Computed values

MgGa$_{4}$Al (No. 12) by DFT (r2SCAN) => EFG tensor eigenvalue V$_{zz}$ for Mg 0.78 ×10²¹ V/m², electric field gradient asymmetry η at the magnesium nucleus 0.58, Mg NQCC (absolute value) 3.74 MHz, Mg NQR frequency ν$_{NQR}$ (highest line) 1.06 MHz, EFG tensor eigenvalue V$_{zz}$ for Al 1.30 ×10²¹ V/m², electric field gradient asymmetry η at the aluminum nucleus 0.58
YCu4 (I4/mmm) by DFT (r2SCAN) => EFG tensor eigenvalue V$_{zz}$ for Y -6.31 ×10²¹ V/m², electric field gradient asymmetry η at the yttrium nucleus 0.00, EFG tensor eigenvalue V$_{zz}$ for Cu -1.52 ×10²¹ V/m², electric field gradient asymmetry η at the copper nucleus 0.17, Cu NQCC (absolute value) 8.10 MHz, Cu NQR frequency ν$_{NQR}$ (highest line) 4.07 MHz
K$_{2}$AcSbTe$_{4}$ (No. 10) by r2SCAN+rVV10 => EFG tensor eigenvalue V$_{zz}$ for Ac 7.85 ×10²¹ V/m², electric field gradient asymmetry η at the actinium nucleus 0.76, EFG tensor eigenvalue V$_{zz}$ for Sb -2.52 ×10²¹ V/m², electric field gradient asymmetry η at the antimony nucleus 0.73, Sb NQCC (absolute value) 33.1 MHz, Sb NQR frequency ν$_{NQR}$ (highest line) 9.16 MHz
Ca$_{2}$Rh$_{2}$ZnSn$_{3}$ (No. 8) by DFT (r2SCAN) => EFG tensor eigenvalue V$_{zz}$ for Zn 4.99 ×10²¹ V/m², electric field gradient asymmetry η at the zinc nucleus 0.10, Zn NQCC (absolute value) 14.7 MHz, Zn NQR frequency ν$_{NQR}$ (highest line) 4.41 MHz
Ba$_{2}$Eu$_{2}$Cu$_{2}$Ti$_{2}$O$_{11}$ (No. 123) by r2SCAN+U => EFG tensor eigenvalue V$_{zz}$ for Ba 5.59 ×10²¹ V/m², electric field gradient asymmetry η at the barium nucleus 0.00, Ba NQCC (absolute value) 31.9 MHz, Ba NQR frequency ν$_{NQR}$ (highest line) 16.0 MHz, EFG tensor eigenvalue V$_{zz}$ for Cu -12.1 ×10²¹ V/m², electric field gradient asymmetry η at the copper nucleus 0.02
Tl$_{2}$CuMgCl$_{5}$ (No. 36) by r2SCAN+rVV10 => EFG tensor eigenvalue V$_{zz}$ for Cu 6.93 ×10²¹ V/m², electric field gradient asymmetry η at the copper nucleus 0.25, Cu NQCC (absolute value) 36.9 MHz, Cu NQR frequency ν$_{NQR}$ (highest line) 18.6 MHz, EFG tensor eigenvalue V$_{zz}$ for Mg 0.54 ×10²¹ V/m², electric field gradient asymmetry η at the magnesium nucleus 0.65
La6Bi5Se (C2/m) by r2SCAN+rVV10 => EFG tensor eigenvalue V$_{zz}$ for Se 0.28 ×10²¹ V/m², electric field gradient asymmetry η at the selenium nucleus 0.41
BaAlNbO5 (C2/c) by DFT (r2SCAN) => EFG tensor eigenvalue V$_{zz}$ for Ba 18.7 ×10²¹ V/m², electric field gradient asymmetry η at the barium nucleus 0.30, Ba NQCC (absolute value) 107 MHz, Ba NQR frequency ν$_{NQR}$ (highest line) 54.2 MHz, EFG tensor eigenvalue V$_{zz}$ for Al -0.62 ×10²¹ V/m², electric field gradient asymmetry η at the aluminum nucleus 0.65
TlRu$_{2}$(P$_{2}$O$_{7}$)$_{2}$ (No. 2) by DFT (r2SCAN) => EFG tensor eigenvalue V$_{zz}$ for Tl 13.5 ×10²¹ V/m², electric field gradient asymmetry η at the thallium nucleus 0.92
SrAgPb$_{2}$Cl$_{8}$ (No. 10) by r2SCAN+rVV10 => EFG tensor eigenvalue V$_{zz}$ for Pb -6.95 ×10²¹ V/m², electric field gradient asymmetry η at the lead nucleus 0.48
Ba$_{2}$MgAg$_{3}$Bi$_{4}$ (No. 115) by r2SCAN+rVV10 => EFG tensor eigenvalue V$_{zz}$ for Ba 2.52 ×10²¹ V/m², electric field gradient asymmetry η at the barium nucleus 0.18, Ba NQCC (absolute value) 14.4 MHz, Ba NQR frequency ν$_{NQR}$ (highest line) 7.22 MHz, EFG tensor eigenvalue V$_{zz}$ for Mg -0.29 ×10²¹ V/m², electric field gradient asymmetry η at the magnesium nucleus 0.00
RbMgNpTe$_{3}$ (No. 63) by r2SCAN+rVV10 => EFG tensor eigenvalue V$_{zz}$ for Rb 0.29 ×10²¹ V/m², electric field gradient asymmetry η at the rubidium nucleus 0.14, Rb NQCC (absolute value) 0.934 MHz, Rb NQR frequency ν$_{NQR}$ (highest line) 0.469 MHz, EFG tensor eigenvalue V$_{zz}$ for Mg -0.95 ×10²¹ V/m², electric field gradient asymmetry η at the magnesium nucleus 0.16
ScIr$_{2}$Si$_{4}$ (No. 62) by DFT (r2SCAN) => EFG tensor eigenvalue V$_{zz}$ for Sc 2.56 ×10²¹ V/m², electric field gradient asymmetry η at the scandium nucleus 0.13, Sc NQCC (absolute value) 13.6 MHz, Sc NQR frequency ν$_{NQR}$ (highest line) 2.91 MHz
CsReF$_{8}$ (No. 129) by DFT (r2SCAN) => EFG tensor eigenvalue V$_{zz}$ for Cs 7.05 ×10²¹ V/m², electric field gradient asymmetry η at the cesium nucleus 0.00, Cs NQCC (absolute value) 0.584 MHz, Cs NQR frequency ν$_{NQR}$ (highest line) 0.125 MHz, EFG tensor eigenvalue V$_{zz}$ for Re 23.9 ×10²¹ V/m², electric field gradient asymmetry η at the rhenium nucleus 0.00
CuZn$_{5}$Ga (No. 15) by DFT (r2SCAN) => EFG tensor eigenvalue V$_{zz}$ for Cu -2.19 ×10²¹ V/m², electric field gradient asymmetry η at the copper nucleus 0.31, Cu NQCC (absolute value) 11.6 MHz, Cu NQR frequency ν$_{NQR}$ (highest line) 5.91 MHz, EFG tensor eigenvalue V$_{zz}$ for Ga 6.22 ×10²¹ V/m², electric field gradient asymmetry η at the gallium nucleus 0.50
Li$_{2}$MnNpCl$_{8}$ (No. 10) by r2SCAN+U => EFG tensor eigenvalue V$_{zz}$ for Li 0.099 ×10²¹ V/m², electric field gradient asymmetry η at the lithium nucleus 0.50, Li NQCC (absolute value) 0.095 MHz, Li NQR frequency ν$_{NQR}$ (highest line) 0.050 MHz, EFG tensor eigenvalue V$_{zz}$ for Mn -4.99 ×10²¹ V/m², electric field gradient asymmetry η at the manganese nucleus 0.15